Calculated properties

Task: estimate the PET-OMat-S+D3(BJ) (machine-learned potential) result for AlGaSc2N4 (No. 123).
Answer: volume of the unit cell 82.00 Å³ and number of formula units Z 1

Task: estimate the rVV10 result for Zr2IClBr4 (No. 6).
Answer: unit cell volume (8 atoms) 252.7 Å³ and volume per atom 31.59 Å³

Q: What does DFT-HSE06 give for AuRuHfMg (No. 216)?
A: The cell volume is 271.9 Å³ and the number of atoms in the cell is 16.

Q: What does r²SCAN+rVV10 give for RhTeBr (C2/m)?
A: The unit cell volume (12 atoms) is 300.7 Å³.